Calculations on the complex formed by a missing phosphorus atom and an oxygen atom occupying a phosphorus lattice site in zinc-blende gallium phosphide (F-43m) with HSE06 (remark: the host may rearrange around O_P–v_P(+2); O_P–v_P can rearrange into a lower defect) yield a metastable ε(+1/+2) − Ev of 0.70 eV and a metastable Ec − ε(+1/+2) of 1.53 eV.

Calculations on a zirconium atom occupying a scandium lattice site in cubic scandium oxide with HSE06 yield a metastable ε(0/+1) − Ev of 5.24 eV, a metastable Ec − ε(0/+1) of 0.46 eV, a metastable ε(−1/0) − Ev of 5.19 eV and a metastable Ec − ε(−1/0) of 0.51 eV.